[DFT (r2SCAN)] EuScIn6 in No. 123: magnetic moment per formula unit = 0.00 μB
[DFT (r2SCAN)] Li2Hf3N4 in No. 166: magnetic moment per formula unit = 0.00 μB